According to DFT-HSE06, Rh2Cu3 in R-3m has a density of states within about 0.2 eV of the Fermi energy of 0.536 states/eV per atom, a spin polarisation of the electronic states near the Fermi level of -61.36 % and a maximum site-projected spin moment of 1.156 μ_B.